Calculated properties

| Compound | Symmetry | Method | Remark | Surface electron affinity (semilocal DFT) [eV] | Surface ionisation energy I at the semilocal level [eV] |
|---|---|---|---|---|---|
| HgAu2Se2(201) slab | C2/m | r2SCAN+rVV10 | the crystal distorts in a learned potential | 4.16 | 5.54 |
| Ca4TbO(BO3)3(010) slab | Cm | r²SCAN | from the mean of two faces 0.7 eV apart; a learned potential puts a cut that couldn't be used 0.31 J/m² lower; 4f levels left out | 1.04 | 6.16 |
| LaGaTe2(011) slab | P2_1/m | r2SCAN+rVV10 | about 1.2 eV more on a face of like energy | 3.38 | 4.57 |
| AgGaSeS(010) slab | Cc | r2SCAN+rVV10 | - | 4.52 | 5.79 |
| Ga2SiS(110) slab | I-42d | r2SCAN+rVV10 | - | 3.74 | 5.43 |
| ZnC4N2H14Cl4(010) slab | P2_1/c | r2SCAN+rVV10 | the crystal distorts in a learned potential | 2.61 | 7.09 |
| orthorhombic CaHfO3(010) slab | - | r²SCAN | - | 0.60 | 5.65 |